{"compound": "B2 cobalt aluminide", "space_group": "Pm-3m, #221", "method": "LAK", "unit cell volume (Z = 1) [Å³]": 23.08}